Simulation summary

[r²SCAN] tetragonal Pt3Ni4Cu (I4/mmm, No. 139), at 15 GPa (remark: doubtful): V/N = 11.9 Å³ per atom
[r²SCAN+rVV10] hexagonal BaBeSiO4 (P6_3, No. 173): V/N = 12.8 Å³ per atom